DFT results

compound	symmetry	functional	energy of mixing from Bi2S3 and Bi2Te3 in the Pnma structure [meV/atom]
ordered Bi2Te0.5S2.5	Pmn21	r²SCAN+D3(BJ)	28.64